DFT results

Compound & Space group & System & Method & Remark & Conduction-band effective mass [m₀] & measured \\
\hline
InAl2P2As & I-4m2 & - & PBE & doubtful & 0.37 & - \\
B$_2$GaN$_2$P & I$\bar{4}$m2 & +1.2% biaxial strain in the (001) plane & PBEsol & - & 0.41 & - \\
HAlO2 & Pmn21 & -1.5% biaxial strain in the (001) plane & r2SCAN+rVV10 & - & 0.40 & - \\
Mg$_3$PbSe$_4$ & P$\bar{4}$3m & on the lattice of Mg3HgSe4 & rev-vdW-DF2 & - & 1.25 & - \\
AgNa$_3$O & Pm$\bar{3}$m & - & PBEsol & doubtful: the gap is so narrow that the bands may be inverted & 0.18 & - \\
CsI$_3$Rb$_2$ & P$\bar{3}$m1 & - & PBE & - & 0.30 & - \\
AlSb & - & +5.4% shear strain between [001] and [110] & PW91 & - & 0.17 & unstrained AlSb (zincblende, F-43m): electron mass = 0.39 m_e \\
Al$_4$P$_2$S$_3$ & Cmc2$_1$ & - & r²SCAN & - & 0.82 & - \\
In4V2O7 & P-3m1 & - & r2SCAN+rVV10 & - & 1.84 & - \\
rocksalt MgS & Fm$\bar{3}$m & at 10 GPa & PBEsol & - & 0.35 & - \\
Al$_2$GaP$_2$Sb & Cm & - & PBEsol & - & 0.34 & - \\
Na4HCl3 & Pm-3m & - & rSCAN & - & 0.62 & - \\